First-principles data

We ran r²SCAN on trigonal BaMgS₂O₈ (P3̄m1, trigonal) and found that its calculated band gap is 6.5 eV. When wurtzite ZnTe (+1% strain applied along the [112̄0] axis) is calculated with rMGGAC, the reciprocal of the direction-averaged inverse hole effective mass is 0.323 m_e. As measured, unstrained ZnTe (phase not stated) has a hole mass of 0.6 m_e (weighted average). When monoclinic Sr₂UNpN₆ (C2/m, monoclinic) is calculated with r²SCAN, the energy width ΔE of the hyperbolic window is 0.16 eV and the avg. Im ε_inter for λ from 800 to 2500 nm is 2.1. We ran GGA-PBEsol on rhombohedral Sc₂C₃N₆ (R3̄c, rhombohedral) (pressurized to 10 GPa) and found that its calculated band gap is 2.7 eV. When monoclinic NaMn₂Mo₂O₁₀H₃ (C2/m, monoclinic) is calculated with r²SCAN+U, the effective electron mass at 2° to the c direction is 5.7 m_e, the electron effective mass along the b axis is 14 m_e and the conduction-band effective mass 2° off the bc-plane normal is 20 m_e. When triclinic Cu₆OF₁₁ (P1, triclinic) is calculated with r²SCAN, the bulk elastic modulus is 93 GPa. When Re at the Nb position (Re_Nb) in orthorhombic TiV₂NbO₈ (Cmm2, orthorhombic) (1/4 substitution) is calculated with GGA-PBEsol (remark: doubtful: the cell isn't fully relaxed), the N(E) within ~0.4 eV of E_F is 0.416 states/eV per atom, the spin polarisation in the vicinity of the Fermi level is 66.78 %, the net spin magnetisation per cell is 11.82 μ_B and the maximum local spin moment is 1.154 μ_B. We ran r²SCAN+rVV10 on C2H6O6Sr (P212121) and found that its shortest H–O bond length is 0.99 Å, its shortest H–C bond length is 1.10 Å, its shortest C–O bond length is 1.25 Å and its shortest Sr–O bond length is 2.51 Å.